DFT results

compound  symmetry  case  functional  remark  result
Sc(10-10)/single-layer MoSe2 contact  -  -  r2SCAN+rVV10  the sheet didn't stay whole  unrelaxed work of adhesion 3.742 J m-2; sheet-to-surface distance 1.64 Å; work function Φ of the contact 3.674 eV; vacuum level shift on adding the 2D layer 1.061 eV
chalcopyrite-type zinc germanium phosphide  -  Al-for-Zn substitution (Al_Zn)  HSE  further charges may be stable  E(1+/0) - E_VBM 1.85 eV; E_CBM - E(1+/0) 0.03 eV
LiBiPd2O4  P4/nmm  electrons  r2SCAN + spin-orbit coupling  The undoped crystal's own electrons and holes change the coefficient by 10 μV/K or more up to 10¹⁸ per cm³ at 600 K and up to 10¹⁹ at 900 K, and the second set's often at heavier doping and lower temperature too. Those values hang on the gap, and on giving electrons and holes the same relaxation time. r2SCAN usually makes a gap too narrow. HSE06 gives these bands a gap of 1.66 eV  Seebeck coefficient at 900 K and a carrier concentration of 1e+18 cm⁻³ -231 μV/K; Seebeck coefficient at 900 K and a carrier concentration of 1e+19 cm⁻³ -378 μV/K; Seebeck coefficient at 900 K and a carrier concentration of 1e+20 cm⁻³ -227 μV/K; Seebeck coefficient at 900 K and a carrier concentration of 1e+21 cm⁻³ -87 μV/K
Mn2Ni5Ge  Pbam  -  r2SCAN + spin-orbit coupling  -  spin contribution to the magnetization 1.29 T
intermetallic GdPt2Sn  P63/mmc  -  r²SCAN  -  per-atom electron population of the occupied Sn(5s) states 1.4; barycentre of the filled part of the Sn 5s band referenced to the Fermi energy -8.15 eV; per-atom electron population of the occupied Sn(5p) states 2.7; barycentre of the filled part of the Sn 5p band referenced to the Fermi energy -3.60 eV
vanadium ruthenium silicide (VRu4Si3)  Im-3m  double counting: fixed, bands: pbesol, kelvin: 600  PBEsol+DMFT at 600 K with a fixed double counting  -  magnetic-ion character at the poorer band edge in DMFT, set to 0 if gapless or if a wide band determines the gap 0.00 %
(116) Zn2SnP2Te surface  I-4m2  -  r2SCAN+rVV10  -  VBM depth below vacuum 5.41 eV
ScAlPAs  R3m  +0.5% isotropic strain within the (11-20) plane  GGA-PBEsol  -  lowest zone-center optical phonon frequency (negative if imaginary) 20.51 1/cm; mean electronic dielectric constant ε∞ 9.382; static refractive index n(0) averaged over directions 3.063